Simulation summary

NiTiWO₆ [P3̄1c, #163] by r2SCAN+U => heat of formation -2.30 eV atom⁻¹
LiPdBi [P6₃/mmc, #194] by r2SCAN+rVV10 => heat of formation -0.43 eV atom⁻¹
TlCuPuBr₆ [C2/c, #15] by r2SCAN+U+rVV10 => heat of formation -1.18 eV atom⁻¹
Hf8C4N [R-3m] by r²SCAN => heat of formation -1.02 eV atom⁻¹
YAu2Ga2 [I4/mmm] by r2SCAN+SOC => heat of formation -0.68 eV atom⁻¹
Sr2PtAu [Amm2] by r²SCAN => heat of formation -0.87 eV atom⁻¹
Rb₂U₃PuO₁₂ [R3̄m, #166] by r²SCAN => heat of formation -3.12 eV atom⁻¹
Ti₂Nb₄N₃Cl₆ [C2/m, #12] by r2SCAN+D4 => heat of formation -1.58 eV atom⁻¹
Fr2AuO2 [I4/mmm] by r2SCAN+rVV10 => heat of formation -1.00 eV atom⁻¹
Pt₂CuAl [Fm3̄m, #225] by SCAN => heat of formation -0.81 eV atom⁻¹
Hf3CN [R3m] by GGA-PBEsol => heat of formation -1.21 eV atom⁻¹
Mo₄VSTe₉ [Cm, #8] by GAM (remark: doubtful: it includes the strain energy of another functional's geometry) => heat of formation 0.01 eV atom⁻¹
AgBiP₂S₆ [P1̄, #2] by rev-vdW-DF2 => heat of formation -0.30 eV atom⁻¹
CaY₂Zn₂Au [I4mm, #107] by HSE => heat of formation -0.50 eV atom⁻¹
Ca₃AgSn₃Bi₂ [P6̄2m, #189] by r2SCAN+rVV10 => heat of formation -0.55 eV atom⁻¹
Ga3AlN2P2 [Cm] by PET-OMat-S+D3(BJ) (machine-learned potential) => heat of formation -0.44 eV atom⁻¹